Calculated properties

## BaLuIO6 in P312
r²SCAN results
m_e* in the ab plane: 0.59 m0
c-axis electron effective mass: 0.69 m0

## Rb2NbI4Br2 in C2/m
r2SCAN+rVV10 results
electron effective mass m_e* along the b direction: 0.98 m0
electron effective mass along a: 1.4 m0

## CaAg2RuF8 in P2/m
r²SCAN results
electron effective mass m_e* along the b direction: 46 m0

## HgCo(SeCN)4 in I-4
r²SCAN results
m_e* in the ab plane: 6.7 m0
c-axis electron effective mass: 7.7 m0

## BaAl2Ge2O8 in P21/c
r²SCAN results
electron effective mass in a direction tilted 21 degrees from the a axis: 0.48 m0
effective electron mass m*_e (⊥ to that direction): 0.46 m0

## KScGe2O6 in C2/c
r²SCAN results
electron effective mass at 11° from the normal to the ab plane: 0.46 m0
electron effective mass in a direction tilted 11 degrees from the a axis: 0.55 m0
electron effective mass m_e* along the b direction: 0.78 m0

## BaZrMoN4 in P21/m
r²SCAN results
electron effective mass m_e* along the b direction: 0.80 m0
m_e* (10° from [10−1]): 1.3 m0
m_e* (5° from [101]): 4.9 m0

## Na2CuRhCl6 in R3
r²SCAN results
m_e* in the ab plane: 1.6 m0
c-axis electron effective mass: 1.0 m0

## In(SeO3)(OH) in P-1
r²SCAN results
electron effective mass at 21° from the normal to the bc plane: 1.0 m0
electron effective mass at 14° from the normal to the ac plane: 1.3 m0
electron mass 13° off the c-axis: 4.5 m0

## CdSe in Pmmn
r2SCAN+rVV10 results
electron effective mass along a: 0.14 m0
electron effective mass m_e* along the b direction: 0.14 m0
c-axis electron effective mass: 0.16 m0
measured: CdSe (P63mc): electron mass = 0.13 m_e (in the basal plane, polaron mass, B parallel to c, cyclotron resonance); CdSe (wurtzite, P63mc): electron mass = 0.13 m_e (along c)

## C15H15NO4S in P-1
r2SCAN+rVV10 results
m_e* (21° from [101]): 5.4 m0
electron effective mass m_e* (17° off the b-axis): 13 m0

## KPu(AsO4)2 in C2/m
r²SCAN results
electron effective mass m_e* along the b direction: 11 m0
electron effective mass along a: 35 m0

## Ba2Ga3Te6O16F5 in P4/mbm
r²SCAN results
m_e* in the ab plane: 0.41 m0

## C16H14N2O2S in P-1
r2SCAN+rVV10 results
electron effective mass along a: 5.5 m0

## PbZr(PO4)2 in C2/m
r²SCAN results
electron effective mass m_e* along the b direction: 1.2 m0
electron mass 2° off the c-axis: 2.6 m0
electron effective mass at 2° from the normal to the bc plane: 24 m0

## InTcI6 in C2/m
r2SCAN+rVV10 results
effective mass of electrons normal to the (100) plane: 2.2 m0
electron effective mass m_e* along the b direction: 2.4 m0
c-axis electron effective mass: 3.1 m0

## Na2HfSi2O7 in P-1
r²SCAN results
m_e* (13° from [111]): 0.48 m0
m_e* (18° from [1−11]): 0.51 m0
m_e* (21° from [10−1]): 0.55 m0

## BaTiF5 in C2/c
r2SCAN+U results
c-axis electron effective mass: 20 m0

## Ti2NiPdSn2 in Pm
r²SCAN results
electron effective mass at 16° from the normal to the bc plane: 0.70 m0
electron effective mass m_e* along the b direction: 1.1 m0
electron mass 16° off the c-axis: 1.2 m0

## Ba2US6 in P42/nmc
r2SCAN+rVV10 results
m_e* in the ab plane: 4.1 m0
c-axis electron effective mass: 33 m0

## TlRaIO6 in P312
r²SCAN results
m_e* in the ab plane: 0.40 m0
c-axis electron effective mass: 0.56 m0

## BaNbF6 in C2/m
r²SCAN results
electron effective mass at 9° from the normal to the bc plane: 7.2 m0
effective electron mass m*_e (⊥ to that direction): 9.3 m0

## C7H14INaO6 in C2221
r2SCAN+rVV10 results
electron effective mass m_e* along the b direction: 0.78 m0
electron effective mass along a: 1.0 m0
c-axis electron effective mass: 23 m0

## Ba3ZnRuIrO9 in P-3m1
r²SCAN results
m_e* in the ab plane: 4.3 m0

## Ag3ZrBr7 in Cm
r2SCAN+rVV10 results
electron effective mass at 6° from the normal to the bc plane: 0.91 m0
electron effective mass m_e* along the b direction: 1.4 m0
electron mass 6° off the c-axis: 2.2 m0

## Y(SeO3)Cl in Pnma
r²SCAN results
electron effective mass m_e* along the b direction: 1.8 m0
c-axis electron effective mass: 10 m0
electron effective mass along a: 11 m0

## Ba2CaWN4 in Pbca
r²SCAN results
electron effective mass along a: 0.68 m0
c-axis electron effective mass: 1.1 m0
electron effective mass m_e* along the b direction: 4.7 m0

## C10H8FNO2S in P-1
r2SCAN+rVV10 results
m_e* (9° from [011]): 3.8 m0
electron effective mass at 5° from the normal to the bc plane: 7.5 m0
m_e* (11° from [01−1]): 20 m0

## FrAsP2O8 in P-3
r²SCAN results
m_e* in the ab plane: 1.2 m0
c-axis electron effective mass: 1.8 m0

## CaCuO2 in Cmcm
r²SCAN results
c-axis electron effective mass: 0.93 m0
electron effective mass m_e* along the b direction: 11 m0

## LiPaTiO5 in C2/c
r²SCAN results
electron effective mass at 18° from the normal to the ab plane: 11 m0
electron effective mass m_e* along the b direction: 26 m0
electron effective mass in a direction tilted 18 degrees from the a axis: 48 m0

## LaEuZr2O7 in Imma
r²SCAN results
electron effective mass m_e* along the b direction: 12 m0
electron effective mass along a: 46 m0